Computed values

We ran hybrid DFT (HSE06) on SrTa₂O₆ (strontium metatantalate) (C2/m) ([100], [010] shear strain component = +2.4%) and found that its theoretical lowest direct bandgap is 5.823 eV, its strain energy E_s is 1.300 meV atom⁻¹ and its shear component of the stress tensor is 1.179 GPa. In experiments on unstrained SrTa2O6 (orthorhombic, Pnma), the band gap is 4.4 eV.
When BeCN₂ (I-4m2) is calculated with DFT (r2SCAN), the bulk-to-shear modulus ratio is 3.20, the speed of sound (longitudinal) is 9.10 km/s, the shear-wave speed c_s is 4.27 km/s, the Debye velocity is 4.81 km/s, the T_Debye is 677 K and the lower limit of lattice thermal conductivity is 2.2 W/(m·K).
We ran DFT (r2SCAN) on HfZr2TiO8 (I4/mmm) and found that its lattice parameter a is 5.010 Å, its lattice constant c is 10.03 Å, its mass per unit volume is 7.084 g/cc and its average nearest-neighbor distance is 2.144 Å.
We ran DFT (r2SCAN) on intermetallic AuGaSn (P-6m2) and found that its net magnetization is 0.00 μB/atom.
We ran r2SCAN+rVV10 with HSE06 band edges on Pm-3m ScAl₃ (110) on a P4₂/mnm MgH₂ (110) substrate, lattice match 4 (remark: this method failed a lab check: a barrier's change between two metals on one substrate) and found that its Schottky barrier to the conduction band is 1.03 eV and its Schottky barrier to the valence band is 3.85 eV.
When PdCuAsO₆ (P-31c) is calculated with DFT (r2SCAN), the C11 is 333 GPa, the C12 is 148 GPa, the C13 is 98.5 GPa, the C33 is 215 GPa, the C44 is 48.6 GPa and the C15 is -38.3 GPa.
We ran DFT (r2SCAN) on Ca2Co2Ge2N (C2/m) and found that its magnitude of the Co quadrupole coupling constant is 34.2 MHz, its maximum cobalt nuclear quadrupole resonance (NQR) frequency is 6.98 MHz, its V_zz(Ge) is 9.12 ×10²¹ V/m², its η of the EFG at Ge is 0.19, its magnitude of the Ge quadrupole coupling constant is 43.2 MHz and its maximum germanium nuclear quadrupole resonance (NQR) frequency is 7.18 MHz.
We ran DFT (r2SCAN) on the (120) surface plane of MgSnN₂ (magnesium tin nitride) (Pna2₁) and found that its surface ionization potential is 4.67 eV.
We ran DFT (r2SCAN) on La5Mg4Sn (P4/mmm) and found that its net spin magnetisation including spin-orbit coupling is 0.18 μB per formula unit.
When intermetallic WNi₃ (Pmmn) is calculated with DFT (LDA) (remark: doubtful: it includes the strain energy of another functional's geometry), the ΔH_f is -0.15 eV per atom.
We ran r2SCAN+rVV10 on gamma′-GaSe (R-3m) and found that its basal-plane hole effective mass is 1.5 mₑ and its m_h* along c is 0.14 mₑ. In the lab, GaSe (phase not stated) shows a hole mass of 0.8 m_e (in the basal plane) and a hole mass of 0.2 m_e (along c).
When V₅Se₂S₆ (C2/m) is calculated with DFT (r2SCAN), the effective valence band density of states (300 K) is 1.1e+20 per cm³, the VB1–VB2 splitting in the spin channel of the VBM is 0.18 eV and the E_VBM − E_VBM(opposite spin) is 0.32 eV.
We ran OFR2 on B3 beryllium sulfide (under biaxial strain of +2% in the (110) plane) and found that its theoretical lowest direct bandgap is 5.394 eV.
We ran DFT (r2SCAN) on the (011) surface plane of MgCrO₄ (magnesium chromate) (Cmcm) (top layer 4 O, then Cr) and found that its filled surface-state position with respect to the VB maximum is 0.62 eV and its directionally averaged tensile surface stress is 0.3 N/m.
We ran DFT (r2SCAN) on Ti3NiAl2C (Fd-3m) and found that its mean Bader charge on titanium atoms is 1.37 e, its mean Bader charge on nickel atoms is -3.23 e, its mean Bader charge on aluminum atoms is 0.66 e and its mean Bader charge on carbon atoms is -2.20 e.
We ran DFT (r2SCAN) on zirconium gold boride (Zr₅Au₃B) (P6₃/mcm) and found that its Fermi-level DOS including spin-orbit effects is 0.73 per eV per atom.
When rubidium sodium zinc fluoride (Rb₂NaZn₂F₇) (I4/mmm) is calculated with r2SCAN shifted to the HSE06 gap, the energy at which direct absorption first reaches 1 per micrometre is 8.12 eV, the theoretical onset–gap separation (E_onset − E_gap) is 1.76 eV, the energy at which direct absorption first reaches 10 per micrometre is 8.45 eV, the direct absorption coefficient at 589 nm is 0.00 per μm and the ideal PCE at 0.5 μm absorber thickness (direct transitions only) is 0.0 %.
When intermetallic Co₅CuAl₆ (Cmmm) is calculated with DFT (r2SCAN), the net magnetization is 0.00 μB/atom.
When the (10-11) surface plane of Ga₄CdSb₄Se (R3m) is calculated with DFT (r2SCAN), the surface energy γ is 0.64 J/m2.
We ran rev-vdW-DF2 on V₂W₂S₅Te₃ (Pm) and found that its electronic density of states near the Fermi level (within about 0.4 eV) is 0.576 states/eV per atom.
We ran DFT (r2SCAN) on orthorhombic scandium molybdate and found that its electron effective mass along the b axis is 1.1 mₑ, its electron effective mass along [001] is 1.1 mₑ and its electron effective mass m_e* along the a direction is 20 mₑ.
When lanthanum cobalt iridium oxide (La₂CoIrO₆) (P2₁/c) is calculated with PBEsol+U, the static k value is 21.9.
We ran DFT (r2SCAN) on intermetallic SmCuSn (P6₃mc) and found that its C11 is 158 GPa, its C12 is 57.0 GPa, its C13 is 51.0 GPa, its C33 is 109 GPa and its C44 is 66.6 GPa.
When the 121Sb Mössbauer parameters of lanthanum zirconium antimonide (LaZrSb) (I4/mmm) is calculated with r2SCAN+rVV10, the Sb isomer shift relative to InSb is 1.75 mm/s, the antimony nuclear quadrupole coupling e²Qq is -1.08 mm/s, the V_zz(Sb) is 2.47 ×10²¹ V/m² and the η of the EFG at Sb is 0.00.
When titanium iron oxide (Ti₃FeO₆) (Cmc2₁) is calculated with GW (G0W0 from r2SCAN), the theoretical VBM–CBM gap is 0.41 eV.
When substitutional F on the O site adjacent to a Si monovacancy in sinoite (disilicon dinitride oxide) is calculated with DFT (r2SCAN) (remark: the host may rearrange around v_Si(-2); v_Si can rearrange into a lower defect), the pair binding energy for F_{O}⁺¹ + V_{Si}⁻² ⇌ (F_{O}-V_{Si})⁻¹ (> 0 is attractive) is 4.07 eV.
We ran r2SCAN+rVV10 on C30H24CuN6O10S2 (P-1) and found that its spontaneous magnetization is 0.016 T.
When Sc₄CCl₆ (Pbam) is calculated with DFT (r2SCAN), the 400–700 nm absorption cross section per volume of a sphere in water in the small-particle limit is 15 μm²/μm³ and the 700–1350 nm absorption cross section per volume of a sphere in water in the small-particle limit is 9.1 μm²/μm³.
We ran DFT (r2SCAN) on hafnium palladium germanide (HfPdGe) (P-62m) and found that its unscreened Drude ħω_p is 1.68 eV, its lowest principal unscreened plasma frequency is 1.46 eV, its lowest-energy plasmon is 17.34 eV, its solar absorptance α_s (opaque) is 49 %, its visible transmittance T_vis at a film thickness of 10 nm is 25 % and its bandwidth of hyperbolic dispersion is 0.00 eV.
When Li₈SiO₆ (octalithium silicate) (P6₃cm) is calculated with DFT (r2SCAN) (remark: signs depend on the cell's orientation), the optical-phonon contribution to the Pockels tensor element r33 is 1.15 pm/V, the optical-phonon contribution to the Pockels tensor element r13 is -0.53 pm/V and the optical-phonon contribution to the Pockels tensor element r51 is -0.26 pm/V.
We ran r2SCAN+rVV10 with HSE06 band edges on a Fd-3m Si (100)/P4/nmm BiOF (001) heterostructure and found that its hole barrier from Si into BiOF is 3.78 eV.
When the 121Sb Mössbauer parameters of Ge₅SbTe₄ (I4/mmm) is calculated with r2SCAN+rVV10, the Sb isomer shift relative to InSb is -1.25 mm/s, the antimony nuclear quadrupole coupling e²Qq is 5.11 mm/s, the V_zz(Sb) is -11.6 ×10²¹ V/m² and the η of the EFG at Sb is 0.00.